Computed values

Formula & Space group & Functional & Orbital moments (spins along c, Co) [μB] \\
\hline
tetragonal Y2CoNiC & P4/mmm, No. 123 & r2SCAN+SOC & 0.041 \\